Simulation summary

rhombohedral La3ScO6 (R-3) was studied in HSE06, on the structure from r2SCAN, where its high-frequency dielectric constant (HSE06) equals 3.82.